Computed values

## CoPdZrO6 [P-1]
r2SCAN+U results
unit-cell volume: 208.3 Å³
number of atoms in the cell: 18

## intermetallic Ni₂PtCu₄Al₃ [P3m1]
PET-OMat-S (machine-learned potential) results
unit-cell volume (10 atoms): 141.9 Å³

## Ag₃Ba₂SrAsSb₂ [Amm2]
GGA-PBEsol results
unit-cell volume (18 atoms): 487.5 Å³

## fcc La
r2SCAN+rVV10 results
unit-cell volume: 143.7 Å³
number of atoms in the cell: 4
volume per atom: 35.93 Å³

## GaC₄N₂H₄Cl₃ [C2/c]
r2SCAN+rVV10 results
unit-cell volume (Z = 4): 779.0 Å³
volume per atom: 13.91 Å³

## yttrium palladium copper silicide YPdCuSi₂ [I4̄m2]
r²SCAN results
unit-cell volume (10 atoms): 163.1 Å³

## intermetallic Fe₄ZnAl₅ [Pmmm]
r²SCAN results
unit-cell volume: 129.3 Å³
number of formula units Z: 1

## K3PuSb2Te6 [C2/m]
r2SCAN+rVV10 results
unit-cell volume: 856.1 Å³
number of formula units Z: 2
volume per atom: 35.67 Å³

## Al5AsSb4 [R3m]
WC results
unit-cell volume (hexagonal axes): 850.3 Å³
number of atoms in the cell: 30

## O3-NaScO2 [R-3m]
PET-OMat-S (machine-learned potential) results
unit-cell volume (hexagonal axes, Z = 3): 144.3 Å³
volume per atom: 12.02 Å³

## cubic perovskite TlMnCl₃
B3LYP results
unit-cell volume (5 atoms): 134.8 Å³
volume per atom: 26.96 Å³

## Mg3CdO4 [P4/nmm]
GGA-PBEsol results
unit-cell volume: 168.6 Å³
number of atoms in the cell: 16

## indium gallium aluminum nitride InGaAl₄N₆ [Cm]
GGA-PBEsol results
unit-cell volume: 273.3 Å³
number of atoms in the cell: 24

## Mg5CdY8Ag2 [I4/mmm]
r²SCAN results
unit-cell volume: 843.9 Å³
number of formula units Z: 2

## Ba₃(BO₃)₂ [R3̄c]
r²SCAN results
unit-cell volume (hexagonal axes, Z = 6): 1061 Å³

## SrZrP₂O₈ [P3̄m1]
r²SCAN results
unit-cell volume (12 atoms): 168.6 Å³